First-principles data

Crystal	Symmetry	Theory	Bulk modulus [GPa]
monoclinic SrScAu2Zn2	No. 12	SevenNet-l3i5 (machine-learned potential)	57
Ag2BiMnS4	Pmn21	r²SCAN	46
hexagonal Y3Ni2PdIn3	No. 189	r²SCAN	94
orthorhombic CaCu2O2	No. 62	r²SCAN	88
HfAsTe	Immm	r²SCAN	85
orthorhombic HfBi2	No. 58	r2SCAN+rVV10	80
BeZn4S3Se2	R3m	MACE-MPA-0 (machine-learned potential)	66
cubic molybdenum dioxide	No. 225	r2SCAN+U	289
orthorhombic YSc2Te	No. 63	r2SCAN+rVV10	68
tetragonal Pt2Zn5Au	No. 139	PBEsol	147
orthorhombic Rh6VO4(PO4)5	No. 44	r²SCAN	119
monoclinic Hf3ZrN	No. 6	r²SCAN	137
trigonal Ba3Ta2MoO9	No. 164	r2SCAN+U	176
orthorhombic Sc3Te2	No. 62	r²SCAN	75
PbLa3VO8	Cmcm	r²SCAN	97
rhombohedral Y2AuAl6Ge4	No. 166	r²SCAN	87